compound  functional  remark  thermal conductivity (Allen-Feldman, 300 K) [W m⁻¹ K⁻¹]  coefficient of thermal diffusivity at room temperature [mm²/s]
melt-quenched amorphous C (ρ = 2.484 g/cm³)  r2SCAN+rVV10  a learned potential made the glass; this method failed its lab check; its conductivities tend to be low  2.03  1.11
amorphous Hf56Ta44 oxide  r2SCAN+rVV10  a learned potential made the glass; this method failed its lab check; its conductivities tend to be low  0.717  0.306
melt-quenched amorphous SiNH (atomic ratio Si:N:H = 36.4:37.7:26, ρ = 2.3 g/cm³)  r2SCAN+rVV10  a learned potential made the glass; this method failed its lab check; its conductivities tend to be low  0.840  0.463
amorphous Si75La25 oxide  r2SCAN+rVV10  a learned potential made the glass; this method failed its lab check; its conductivities tend to be low  0.689  0.369